Crystal	Symmetry	Functional	Heat of formation [eV atom⁻¹]
Co2PtCu2Al3	Pmm2	MACE-MPA-0 (machine-learned potential)	-0.40